1. tetragonal intermetallic Ta<sub>2</sub>Mo<sub>3</sub> in P4/mmm: r2SCAN interband ε2 (3 eV) 20, interband ε2 (5 eV) 18
2. tetragonal chromium iron zinc nitride Cr<sub>2</sub>FeZnN in P4/mmm: r2SCAN interband ε2 (0.5 eV) 18, interband ε2 (0.75 eV) 16, interband ε2 (1 eV) 20, interband ε2 (1.25 eV) 25, interband ε2 (1.5 eV) 32, interband ε2 (2 eV) 17
3. tetragonal intermetallic BaPdCuSn<sub>2</sub> in P4/nmm: r2SCAN interband ε2 (0.5 eV) 47, interband ε2 (0.75 eV) 37, interband ε2 (1 eV) 30, interband ε2 (1.25 eV) 21, interband ε2 (1.5 eV) 18, interband ε2 (2 eV) 11
4. EuPd2Cu3 in P6/mmm: r2SCAN interband ε2 (3 eV) 11, interband ε2 (5 eV) 4.8